Task: estimate the DFT (r2SCAN) result for rhombohedral Al4GaPd2 (space group R-3m, No. 166).
Answer: nearest-neighbour bond length d(Pd–Ga) 2.51 angstrom and nearest-neighbour bond length d(Pd–Al) 2.54 angstrom

Task: estimate the GFN1-xTB (tight binding) result for PtS (space group P42/m) (-1.5% biaxial strain in the (001) plane).
Answer: lowest zone-center optical phonon frequency (negative if imaginary) 54.05 1/cm

Q: What does Boltzmann equation in r2SCAN give for tetragonal HgAg2SiSe4 (space group I-42m, No. 121)?
A: The average relative linewidth ⟨Γ/ω⟩ at 300 K from the r2SCAN phonon Boltzmann equation is 12.23 %.

Q: What does PBEsol + spin-orbit coupling give for trigonal PtRhSb2 (space group P-3m1, No. 164)?
A: The Drude plasma frequency is 5.9 eV, the r.m.s. band velocity at the Fermi level is 0.76 ×10⁶ m/s, the electron–phonon coupling-weighted log-average phonon energy ħω_log is 9.5 meV, the Allen–Dynes root-mean-square phonon frequency ω2 is 12 meV, the λ⟨(ħω)²⟩ is 96 meV² and the phonon energy ħω where cumulative λ(ω) reaches λ/2 is 8.1 meV.

Q: What does r2SCAN+U give for monoclinic PdFeKO4 (space group P2/m, No. 10)?
A: The heat of formation is -1.32 eV atom⁻¹.

Task: estimate the DFT (r2SCAN) result for monoclinic InZnBa3 (space group P21/c, No. 14).
Answer: magnetic moment at the Zn site -0.07 Bohr magnetons

Task: estimate the r2SCAN+U result for triclinic BaCuC2O6 (space group P-1, No. 2).
Answer: electric field gradient Vzz at Ba 5.40 ×10²¹ V/m², asymmetry parameter η of the Ba EFG tensor 0.23, magnitude of CQ(Ba) 30.8 MHz, highest-frequency Ba NQR line 15.5 MHz, electric field gradient Vzz at Cu -13.0 ×10²¹ V/m² and asymmetry parameter η of the Cu EFG tensor 0.08

Task: estimate the r2SCAN+rVV10 result for the (100) surface of defect chalcopyrite ZnGa2Te4 (space group I-4) (ending in 2 Te over ZnGa2).
Answer: outward relaxation of surface Te atoms relative to the slab center 0.11 angstrom

Q: What does hybrid DFT (HSE06) give for trigonal YNa2Cs3F9 (space group P-3m1, No. 164)?
A: The theoretical spin-resolved band gap (one channel) is 9.35 eV.

Task: estimate the r2SCAN+rVV10 result for rhombohedral In7Ni9K2Sb4 (space group R-3m, No. 166).
Answer: theoretical energy band gap 0.00 eV

Q: What does DFT (r2SCAN) give for tetragonal ScY9La2 (space group P4/mmm, No. 123)?
A: The N_5d(EF) of La in states/(eV·La atom) is 0.67, the N_4f(EF) of La in states/(eV·La atom) is 0.081, the N_4d(EF) of Y in states/(eV·Y atom) is 0.76 and the N_3d(EF) of Sc in states/(eV·Sc atom) is 0.70.

Q: What does r2SCAN+U give for orthorhombic PbFeO4B (space group Pnma, No. 62) (T = 300 K)?
A: The frequency at which the normalised accumulated lattice thermal conductivity reaches 50% is 38 1/cm and the frequency at which the normalised accumulated lattice thermal conductivity reaches 90% is 198 1/cm.

Q: What does r2SCAN+rVV10 give for amorphous ZrSiOx (Zr:Si = 53:47) (remark: a learned potential made the glass; this method failed its lab check; its conductivities tend to be low)?
A: The 600 K thermal conductivity by the Allen-Feldman (AF) method is 0.905 W/m·K.

Task: estimate the r2SCAN shifted to the HSE06 gap result for cubic In2Ge2O7.
Answer: long-wavelength limit of the optical refractive index n∞ 1.99, optical permittivity ε_opt 3.94, index of refraction n for 589 nm light 2.02, νd 34, photon energy at which the direct absorption coefficient reaches 1 μm⁻¹ 3.99 eV and theoretical offset of the absorption onset above the band gap 0.91 eV

Q: What does DFT (r2SCAN) give for an O monovacancy in amorphous yttrium-oxygen (40 at.% Y and 60 at.% O) (mean across sites, Fermi energy at the valence band edge, with molecular O2 as the reference state) (remark: the same calculation in HSE06 failed its lab check; a learned potential made the glass)?
A: The ΔEf (charge state +2) is -0.15 eV, the ΔEf (charge state +1) is 3.04 eV, the ΔEf (charge state -1) is 10.51 eV and the ΔEf (charge state -2) is 14.65 eV.

Q: What does DFT (PBEsol) give for monoclinic AlGa2As2P (space group Cm, No. 8)?
A: The heat of formation is -0.38 eV atom⁻¹.

Q: What does r2SCAN+rVV10 give for BPS4 (space group I222) (at 300 K)?
A: The median mean free path (MFP) of heat-conducting phonons is 27 nm, the median group velocity of heat-carrying phonons is 6.9 km/s and the median phonon scattering time for heat-carrying modes is 4.2 ps.

Task: estimate the DFT (r2SCAN) result for tetragonal Tc2TaZr2C3 (space group I4/mmm, No. 139).
Answer: bulk modulus K 271 GPa

Task: estimate the hybrid DFT (HSE06) result for the Ca self-interstitial in orthorhombic ordered Ba1.5Ca0.5Si (space group Ibam, No. 72) (remark: further charges may be stable).
Answer: double donor level (2+/+) above Ev 0.34 eV, double donor level (2+/+) below Ec 0.00 eV, donor level (+/0) above Ev 0.34 eV and donor level (+/0) below Ec 0.00 eV

Q: What does hybrid DFT (HSE06) give for substitutional B on the Al site in amorphous aluminum-magnesium-oxygen (28.6 at.% Al, 14.3 at.% Mg and 57.1 at.% O) (mean value for the sites sampled) (remark: this method missed its lab check; a learned potential made the glass; only 3 of 6 sites gave a value)?
A: The ε_vert(-1→0) − E_VBM is 3.32 eV and the vertical trap depth below the conduction band edge for q = -1 → 0 is 1.86 eV.

Q: What does DFT (r2SCAN) give for orthorhombic In4Au2Ca (space group Cmmm, No. 65)?
A: The N(EF) including spin-orbit coupling is 0.29 per eV per atom.

Task: estimate the r2SCAN+U result for LiAgUBr6 (space group Pnn2).
Answer: energy above the convex hull 12 meV/atom and mass density 5.12 g/cm^3

Task: estimate the DFT-LDA result for Sc2FeAlC (space group P4/mmm).
Answer: heat of formation -0.52 eV atom⁻¹

Q: What does DFT (r2SCAN) give for Na interstitial migration in diamond-cubic Ge (q = +1)?
A: The migration energy Em for 3D transport is 0.97 eV.

Q: What does DFT (r2SCAN) give for Sr2MnZrS5 (space group Cmc21)?
A: The heat of formation is -1.94 eV atom⁻¹.

Q: What does r2SCAN+U give for rhombohedral AcV3B4O12 (space group R3, No. 146)?
A: The magnetic moment at the V site is 1.52 Bohr magnetons.

Task: estimate the r2SCAN+rVV10 result for orthorhombic InNaTe (space group Cmcm, No. 63).
Answer: electron effective mass along [001] 0.052 m0, electron m* (∥ a) 0.91 m0 and conduction-band effective mass along b 1.1 m0

Task: estimate the r2SCAN+rVV10 result for monoclinic SnTeSe4 (space group P2/m, No. 10).
Answer: Sn 5s electron count per atom (filled states) 1.3, barycentre of the filled part of the Sn 5s band referenced to the Fermi energy -7.93 eV, Sn 5p electron count per atom (filled states) 2.1, Te 5s electron count per atom (filled states) 2.0, barycentre of the filled part of the Te 5s band referenced to the Fermi energy -11.41 eV and Te 5p electron count per atom (filled states) 3.2

Task: estimate the DFT (r2SCAN) result for tetragonal AlFeHf4 (space group P4/mcc, No. 124).
Answer: unscreened intraband plasma energy 2.55 eV, smallest principal Drude plasma energy ħω_p 2.17 eV, lowest plasmon excitation energy 15.97 eV, localized surface plasmon resonance quality factor −ε1/ε2 at 633 nm 0.04, solar absorptance of an opaque sample 44 % and visible light transmission (VLT) through a 10 nm film 29 %

Q: What does DFT (r2SCAN) give for Y3Ir2 (space group P-3m1)?
A: The mean imaginary part of the interband dielectric function from 800 to 2500 nm is 20.

Task: estimate the r2SCAN+U+rVV10 result for rhombohedral PtMn3O8 (space group R-3m, No. 166).
Answer: bulk modulus K 80 GPa

Q: What does r2SCAN+rVV10 give for monoclinic Sb4As3Se (space group Pm, No. 6)?
A: The perceptual lightness L* is 89, the CIELAB a* is 0.00, the CIELAB b* (+ yellow, − blue) is 0.00 and the chroma C* is 1.